Calculated properties

LiCr2VO6 (space group R3, no. 146); r2SCAN+U shifted to the HSE06 gap; refractive index for 589 nm light polarised normal to the c axis: 2.73; refractive index n in the crystallographic c direction at λ = 589 nm: 2.59
C10H8B2N4F4 (space group C2/m, no. 12); r2SCAN+rVV10 shifted to the HSE06 gap; refractive index n_b at 589 nm: 1.61; refractive index n in the crystallographic c direction at λ = 589 nm: 1.87; refractive index at 589 nm normal to the bc plane: 3.33